Computed values

Zn3Cu8Ni (Pm) by r²SCAN => Vzz(Ni) 1.84 ×10²¹ V/m², (Vxx − Vyy)/Vzz at the Ni site 0.21, Ni NQCC (absolute value) 7.20 MHz, highest NQR transition frequency for Ni 3.63 MHz
Fr2HF (I41/amd) by r2SCAN+rVV10 => Vzz(Fr) 0.49 ×10²¹ V/m², (Vxx − Vyy)/Vzz at the Fr site 0.19, Vzz(H) -0.017 ×10²¹ V/m², (Vxx − Vyy)/Vzz at the H site 0.00, H NQCC (absolute value) 0.0012 MHz, highest NQR transition frequency for H 0.0009 MHz
PbCaRb2Cl6 (P21/c) by r2SCAN+rVV10 => Vzz(Rb) -1.61 ×10²¹ V/m², (Vxx − Vyy)/Vzz at the Rb site 0.05, Rb NQCC (absolute value) 5.20 MHz, highest NQR transition frequency for Rb 2.60 MHz, Vzz(Ca) 0.32 ×10²¹ V/m², (Vxx − Vyy)/Vzz at the Ca site 0.53
Ba4ZnGa3 (Pmm2) by r²SCAN => Vzz(Zn) -8.11 ×10²¹ V/m², (Vxx − Vyy)/Vzz at the Zn site 0.19, Zn NQCC (absolute value) 23.9 MHz, highest NQR transition frequency for Zn 7.12 MHz
PdCo2Zr5 (I4/mcm) by r²SCAN => Vzz(Co) -2.74 ×10²¹ V/m², (Vxx − Vyy)/Vzz at the Co site 0.99, Co NQCC (absolute value) 27.9 MHz, highest NQR transition frequency for Co 5.35 MHz, Vzz(Pd) 7.34 ×10²¹ V/m², (Vxx − Vyy)/Vzz at the Pd site 0.01
Cs8HfMo6O24 (C2/m) by r²SCAN => Vzz(Hf) -7.55 ×10²¹ V/m², (Vxx − Vyy)/Vzz at the Hf site 0.73, Hf NQCC (absolute value) 615 MHz, highest NQR transition frequency for Hf 124 MHz
C12H11N3O (P21) by r2SCAN+rVV10 => Vzz(O) 22.2 ×10²¹ V/m², (Vxx − Vyy)/Vzz at the O site 0.78, O NQCC (absolute value) 13.7 MHz, highest NQR transition frequency for O 3.77 MHz
AlZnIrLa (R3m) by r²SCAN => Vzz(La) -12.4 ×10²¹ V/m², (Vxx − Vyy)/Vzz at the La site 0.00, La NQCC (absolute value) 62.0 MHz, highest NQR transition frequency for La 13.3 MHz, Vzz(Zn) 6.10 ×10²¹ V/m², (Vxx − Vyy)/Vzz at the Zn site 0.00